Computed values

CaRhO6Br (P312), -1.2% biaxial strain in the (0001) plane | GGA-PBEsol | energy relative to the unstrained cell 3.423 meV/atom | mean in-plane stress, positive in tension -3.587 GPa
ordered Ga0.5Al0.5P (P3m1), +1% [11-20] uniaxial strain | r²SCAN | energy relative to the unstrained cell 0.873 meV/atom | uniaxial stress, positive in tension 1.417 GPa
RbCdCl3 (P63/mmc), biaxial ε_∥ = -0.75%, (10-10) plane | PET-OMat-S (machine-learned potential) | energy relative to the unstrained cell 0.312 meV/atom | mean in-plane stress, positive in tension -0.221 GPa
W3Pd2 (I4/mmm), biaxial ε_∥ = +3%, (110) plane | PET-OMAD-S (machine-learned potential) | energy relative to the unstrained cell 4.731 meV/atom | mean in-plane stress, positive in tension 1.569 GPa
NaH3N3C3O3Cl (R3m), biaxial ε_∥ = -1.5%, (0001) plane | GGA-PBEsol | energy relative to the unstrained cell 1.179 meV/atom | mean in-plane stress, positive in tension -0.924 GPa
Li2MgBr4 (Cmmm), +0.8% [010] uniaxial strain | LDA | energy relative to the unstrained cell 0.145 meV/atom | uniaxial stress, positive in tension 0.303 GPa
PuIr3B2 (P6/mmm), biaxial ε_∥ = +2.4%, (0001) plane | MACE-MPA-0 (machine-learned potential) | energy relative to the unstrained cell 19.44 meV/atom | mean in-plane stress, positive in tension 9.280 GPa
NiAs-type BaO (P63/mmc), +2% biaxial strain in the (10-10) plane | AM05 | energy relative to the unstrained cell 6.896 meV/atom | mean in-plane stress, positive in tension 2.660 GPa
Al2BAs3 (Imm2), biaxial ε_∥ = -0.5%, (100) plane | TM | energy relative to the unstrained cell 0.654 meV/atom | mean in-plane stress, positive in tension -1.085 GPa
Heusler ScCo2Sn, biaxial ε_∥ = +1.5%, (001) plane | PET-OMat-S (machine-learned potential) | energy relative to the unstrained cell 4.828 meV/atom | mean in-plane stress, positive in tension 3.379 GPa
Ga2Al4N5P (P3m1), +2.25% biaxial strain in the (11-20) plane | PET-OMat-S (machine-learned potential) | energy relative to the unstrained cell 11.97 meV/atom | mean in-plane stress, positive in tension 6.750 GPa
BaCa4Cd (P4/mmm), -3% biaxial strain in the (001) plane | r²SCAN (remark: doubtful) | energy relative to the unstrained cell 5.253 meV/atom
Ti3Ru (Immm), biaxial ε_∥ = +2%, (001) plane | PET-MAD-S 1.6 (machine-learned potential) | energy relative to the unstrained cell 10.81 meV/atom | mean in-plane stress, positive in tension 5.388 GPa
ZrSSe (P3m1), biaxial ε_∥ = +2%, (0001) plane | r²SCAN+D3(BJ) | energy relative to the unstrained cell 8.628 meV/atom | mean in-plane stress, positive in tension 2.836 GPa
LaMoN3 (P21/m), biaxial ε_∥ = -1%, (001) plane | GAM | energy relative to the unstrained cell 2.157 meV/atom | mean in-plane stress, positive in tension -1.712 GPa
V2Pt3 (Immm), biaxial ε_∥ = +3%, (100) plane | MEAM (force field) | energy relative to the unstrained cell 31.77 meV/atom | mean in-plane stress, positive in tension 10.63 GPa